DFT results

Q: What does DFT-r2SCAN give for cubic ZrTiC₂ (Fd3̄m, #227)?
A: The total spin moment is 0.00 μB per formula unit.